First-principles data

Fr2SeBr6 (Fm-3m, cubic) by HSE06, on r2SCAN+rVV10's cells → pressure derivative of the HSE06 energy gap -173.7 meV per GPa